Calculated properties

Crystal & Space group & System & Functional & Remark & Result & experimental value \\
\hline
WPt$_{2}$Al & P4/mmm, #123 & - & PBEsol & - & min. optical phonon freq. at Γ (imag. as negative) 80.79 1/cm; directionally averaged linear coefficient of thermal expansion (CTE) at 300 K 10.02 ppm/K; mean Gruneisen parameter ⟨γ⟩ (300 K) 2.864; C$_{P}$(T = 300 K) 98.40 J/(mol K); 298.15 K entropy 145.56 J/(mol K) & - \\
ZnGaAl$_{4}$ & Cmcm, #63 & - & r2SCAN & - & ΔE$_{hull}$ 90 meV per atom; cohesive energy 3.02 eV per atom; DOS at the Fermi level 0.35 per eV per atom; band-structure Sommerfeld coefficient γ$_{band}$ 4.98 mJ/(mol K²); density ρ 3.98 g/cm3 & - \\
Hf3Pd2In3 & P-62m & - & PBEsol+DMFT & - & electronic specific-heat coefficient γ 13.056 mJ/(mol K²) & - \\
Sc2Ag & Cmcm & - & r2SCAN & - & ΔE$_{hull}$ 42 meV per atom; cohesive energy 3.80 eV per atom; DOS at the Fermi level 1.20 per eV per atom; band-structure Sommerfeld coefficient γ$_{band}$ 8.49 mJ/(mol K²); density ρ 5.09 g/cm3 & - \\
La$_{6}$Zn$_{5}$Ge & Cmmm, #65 & - & r2SCAN & - & ΔE$_{hull}$ 40 meV per atom; cohesive energy 3.32 eV per atom; DOS at the Fermi level 0.93 per eV per atom; band-structure Sommerfeld coefficient γ$_{band}$ 26.2 mJ/(mol K²); density ρ 6.44 g/cm3 & - \\
a-NiSi (atomic ratio Ni:Si = 67:33) & - & - & r2SCAN & a learned potential made the glass & DOS at the Fermi level 0.48 per eV per atom; bare electronic specific heat coefficient 1.3 ×10⁻⁴ k_B/K per atom & - \\
perovskite LaWN$_{3}$ & - & - & harmonic phonons in HSE06 (as a correction to r2SCAN's) & - & vibrational contribution to the entropy at T = 298 K at the HSE06 level 108.5 J/(mol K); C$_{V}$ (298 K, harmonic, HSE06) 94.5 J/(mol K); ω$_{upper}$/ω$_{lower}$ of the lowest phonon gap (HSE06, 1 if none) 1.18; HSE06 hybrid-functional frequency of the top Gamma-point mode excluding the LO shift 1014 1/cm; wavenumber of the largest imaginary mode at the HSE06 level (written as negative, 0 if absent) 0 1/cm; wavenumber of the lowest-lying q = 0 optical phonon at the HSE06 level (negative for an unstable mode) 89 1/cm & - \\
Sc$_{5}$Pd$_{4}$Si$_{6}$ & Immm, #71 & - & r2SCAN & - & ΔE$_{hull}$ 0.0 meV per atom; cohesive energy 5.30 eV per atom; DOS at the Fermi level 0.30 per eV per atom; band-structure Sommerfeld coefficient γ$_{band}$ 10.5 mJ/(mol K²); density ρ 5.46 g/cm3 & - \\
MgRhIn$_{4}$ & Pmma, #51 & - & r2SCAN & - & ΔE$_{hull}$ 25 meV per atom; cohesive energy 3.08 eV per atom; DOS at the Fermi level 0.30 per eV per atom; band-structure Sommerfeld coefficient γ$_{band}$ 4.26 mJ/(mol K²); density ρ 7.35 g/cm3 & - \\
Rb$_{2}$LaThS$_{4}$ & P2/m, #10 & - & r2SCAN+rVV10 & - & ΔE$_{hull}$ 39 meV per atom; cohesive energy 5.12 eV per atom; DOS at the Fermi level 0.53 per eV per atom; band-structure Sommerfeld coefficient γ$_{band}$ 10.00 mJ/(mol K²); density ρ 4.76 g/cm3; formation energy with SOC -2.048 eV per atom & - \\
ScZn$_{2}$In & Cmcm, #63 & - & r2SCAN & - & ΔE$_{hull}$ 56 meV per atom; cohesive energy 2.67 eV per atom; DOS at the Fermi level 0.44 per eV per atom; band-structure Sommerfeld coefficient γ$_{band}$ 4.12 mJ/(mol K²); density ρ 6.64 g/cm3 & - \\
ZrNi$_{3}$Ge$_{2}$ & C2/m, #12 & - & r2SCAN, quasi-harmonic to first order, at constant pressure, with the electrons' part, if any & - & C$_{p}$(300 K) from r2SCAN 144.0 J/(mol K) & - \\
Ni$_{2}$PdGa$_{3}$ & P4/mmm, #123 & - & r2SCAN & - & ΔE$_{hull}$ 71 meV per atom; cohesive energy 4.07 eV per atom; DOS at the Fermi level 0.39 per eV per atom; band-structure Sommerfeld coefficient γ$_{band}$ 5.46 mJ/(mol K²); density ρ 9.38 g/cm3 & - \\
Zr3VS2Se6 & P3m1 & - & PBEsol+DMFT & - & electronic specific-heat coefficient γ 71.96 mJ/(mol K²) & - \\
BaIrO3 & Cmcm & - & r2SCAN & - & ΔE$_{hull}$ 76 meV per atom; cohesive energy 5.29 eV per atom; DOS at the Fermi level 0.31 per eV per atom; band-structure Sommerfeld coefficient γ$_{band}$ 3.70 mJ/(mol K²); density ρ 9.29 g/cm3; formation energy with SOC -1.771 eV per atom & BaIrO3 (3C): Sommerfeld coefficient 6.85 mJ/(mol K²) (low-temperature specific heat); BaIrO3 (5H, C2/m): density 9.08 g/cm³ (crystallographic density) \\
Y$_{3}$Cu$_{2}$Ag$_{4}$ & C2/m, #12 & - & r2SCAN & - & ΔE$_{hull}$ 65 meV per atom; cohesive energy 3.74 eV per atom; DOS at the Fermi level 0.67 per eV per atom; band-structure Sommerfeld coefficient γ$_{band}$ 14.22 mJ/(mol K²); density ρ 7.36 g/cm3 & - \\
SrZnBiSb & I4/mmm, #139 & - & r2SCAN+rVV10 & - & ΔE$_{hull}$ 4 meV per atom; cohesive energy 2.88 eV per atom; DOS at the Fermi level 0.13 per eV per atom; band-structure Sommerfeld coefficient γ$_{band}$ 1.24 mJ/(mol K²); density ρ 7.06 g/cm3; formation energy with SOC -0.642 eV per atom & - \\
Ca$_{2}$PdSb & P2$_{1}$/m, #11 & - & r2SCAN+rVV10 & - & ΔE$_{hull}$ 126 meV per atom; cohesive energy 3.82 eV per atom; DOS at the Fermi level 0.53 per eV per atom; band-structure Sommerfeld coefficient γ$_{band}$ 5.04 mJ/(mol K²); density ρ 4.85 g/cm3; formation energy with SOC -0.899 eV per atom & - \\
tetragonal Heusler Rh$_{2}$CoSb & - & - & r2SCAN & - & ΔE$_{hull}$ 37 meV per atom; cohesive energy 4.78 eV per atom; DOS at the Fermi level 0.30 per eV per atom; band-structure Sommerfeld coefficient γ$_{band}$ 2.80 mJ/(mol K²); density ρ 11.02 g/cm3; formation energy with SOC -0.236 eV per atom & - \\
Pd8SnP2 & C2/m & - & r2SCAN & - & ΔE$_{hull}$ 21 meV per atom; cohesive energy 4.41 eV per atom; DOS at the Fermi level 0.38 per eV per atom; band-structure Sommerfeld coefficient γ$_{band}$ 9.9 mJ/(mol K²); density ρ 10.17 g/cm3; formation energy with SOC -0.511 eV per atom & - \\
Hf2Pt3Au3 & R32 & - & r2SCAN & - & ΔE$_{hull}$ 79 meV per atom; cohesive energy 5.77 eV per atom; DOS at the Fermi level 0.41 per eV per atom; band-structure Sommerfeld coefficient γ$_{band}$ 7.68 mJ/(mol K²); density ρ 18.24 g/cm3; formation energy with SOC -0.758 eV per atom & - \\
Ni$_{3}$Cu$_{4}$ & C2/m, #12 & - & PBEsol+DMFT & - & electronic specific-heat coefficient γ 36.463 mJ/(mol K²) & - \\
SrNiGe$_{2}$(001) surface & Cmcm, #63 & film 4.2 angstroms in thickness & PBEsol+DMFT & - & electronic specific-heat coefficient γ 8.940 mJ/(mol K²) & - \\
Y3US6 & P21/m, No. 11 & - & r2SCAN & - & ΔE$_{hull}$ 0.0 meV per atom; cohesive energy 5.85 eV per atom; DOS at the Fermi level 0.05 per eV per atom; band-structure Sommerfeld coefficient γ$_{band}$ 1.3 mJ/(mol K²); density ρ 4.91 g/cm3; formation energy with SOC -2.283 eV per atom & - \\